lithium aluminum ditelluride (I-42d, #122), Mg-on-Al substitution, defect formation energy minimized over growth conditions | r2SCAN+rVV10 with HSE06 band edges (remark: further charges may be stable) | E_f(q = +1, EF = E_VBM): 1.10 eV | E_f(q = 0, EF = E_VBM): 1.04 eV | E_f(q = -1, EF = E_VBM): 1.59 eV
BiMg3N (C2/m, #12) | DFT-r2SCAN | average QTAIM atomic volume of Mg: 8.6 Å^3 | average QTAIM atomic volume of Bi: 49.5 Å^3 | average QTAIM atomic volume of N: 21.8 Å^3
yttrium tetraboride (P4/mbm, #127), Al at infinite dilution | DFT-r2SCAN (remark: it replaces Y; with a chemical potential of -3.23 eV for the replaced atom) | solution energy relative to the elemental solute: 1.74 eV
C18H15NO2 (P-1, #2) | r2SCAN+rVV10 | conduction-band effective mass: 8.70 m₀
Ti2MnSr3O9 (P-3m1, #164) | r2SCAN+U | density of states effective mass for electrons: 2.0 m₀ | electron effective density of states (Nc) at 300 K: 7e+19 cm⁻³ | energy offset of the next same-spin conduction band: 0.01 eV | hole effective mass: 1.9 m₀ | hole density-of-states effective mass: 4.9 m₀ | effective density of states in the valence band at 300 K: 2.7e+20 cm⁻³
Nb2LaCaO6 (R32, #155) | MS-PBEl | average volume per atom: 13.0 Å³/atom
TaTi7C8 (Fm-3m, #225) | DFT-r2SCAN | real part ε1 of the complex permittivity for 633 nm light: 9.0 | imaginary part of the dielectric constant at a wavelength of 633 nm: 17
dicalcium uranate (P21/c, #14) | DFT-HSE06 | calculated smallest valence-to-conduction band separation at the same k-point: 4.10 eV | calculated Eg^SOC: 3.76 eV | calculated Eg^dir (with SOC): 3.76 eV
Au5As (P4/mmm, #123) | DFT-r2SCAN | nearest-neighbour As–As distance: 2.87 Å | nearest-neighbour Au–Au distance: 2.87 Å
wurtzite-derived Mg2SbN3 (Cmc21, #36), antisite N on the Sb sublattice | r2SCAN with HSE06 band edges | ZPL position for electron capture by a center of charge +1: 1.63 eV | relaxation energy E_rel (electron capture, initial charge +1): 0.70 eV | average phonon energy for electron capture in charge state +1: 78 meV | lower limit of the Huang-Rhys parameter for electron capture at q = +1: 9.0 | classical barrier for nonradiative electron capture in the +1 charge state: 0.31 eV | vertical emission energy for radiative electron capture by the +1 state: 0.93 eV
Ni3CaBa2F12 (R-3m, #166) | r2SCAN+U | heat of formation: -3.19 eV atom⁻¹
C12H14N2O2S4 (P21/c, #14) | DFT (LDA) | calculated min. direct gap: 1.392 eV
rock-salt NbN(100)/cubic HfO2(111) | r2SCAN+rVV10 | closest atomic contact across the interface: 2.11 Å | interfacial dipole energy: 0.0189 eV
Cu2AcYGe2 (P-3m1, #164) | DFT-r2SCAN | average QTAIM atomic volume of Y: 15.4 Å^3 | average QTAIM atomic volume of Ac: 26.2 Å^3 | average QTAIM atomic volume of Cu: 17.7 Å^3 | average QTAIM atomic volume of Ge: 25.6 Å^3
Co3PtNi2 (P2/m), +0.75% uniaxial strain along [010] | DFT-PBEsol | average DOS within approximately ±0.2 eV of the Fermi level: 1.157 states/eV per atom | degree of spin polarisation around EF: -69.74 % | max. atomic spin moment ms: 1.768 Bohr magnetons | E_strained − E_unstrained: 0.743 meV per atom | axial stress under uniaxial loading (tensile positive): 2.636 GPa
Ni3Sn2Sb (Cmcm) | BEEF-vdW | average DOS within approximately ±0.4 eV of the Fermi level: 0.484 states/eV per atom
InSr2O3H (I4mm, #107) | MACE-MPA-0 (machine-learned potential) | softest optical mode frequency at q = 0 (negative if unstable): -61.64 cm⁻¹
Ti5ON4 (Immm, #71) | DFT-r2SCAN | lightness in the CIE L*a*b* color space: 89 | a* coordinate in CIELAB color space: -1 | CIELAB b*: 17 | C* (CIELAB color): 17
Nb2Sn2O7 pyrochlore | DFT-r2SCAN | per-atom electron population of the occupied Sn(5s) states: 1.8 | band center ε_5s − E_VBM of occupied Sn states: -4.44 eV | per-atom electron population of the occupied Sn(5p) states: 0.9 | band center ε_5p − E_VBM of occupied Sn states: -4.68 eV | per-atom electron population of the occupied Nb(4d) states: 2.5 | band center ε_4d − E_VBM of occupied Nb states: -5.84 eV
Zr4C3As (P63/mmc, #194) | DFT-r2SCAN | small-sphere absorption in water over the 400–700 nm range: 14 μm²/μm³ | small-sphere absorption in water over the 700–1350 nm range: 6.6 μm²/μm³
HgGd3C (Pm-3m, #221) | DFT-r2SCAN | net magnetic moment μ: 4.49 Bohr magnetons per atom
β-calcium orthosilicate (P21/c, #14), Mn-on-Ca substitution, 4e (0.02, 0.0, 0.3) | r2SCAN with HSE06 band edges (remark: further charges may be stable) | Ec − ε(2+/+): 5.96 eV | ε(+/0) − Ev: 2.03 eV | Ec − ε(+/0): 4.61 eV | ε(0/3-) − Ev: 6.29 eV | Ec − ε(0/3-): 0.35 eV
RuMg2H6 (Fm-3m, #225) | HSE06+BSE | 589 nm refractive index with excitonic contributions included: 2.409
KMnInF6 (P-31c) | r2SCAN+U | conduction-band effective mass: 0.64 m₀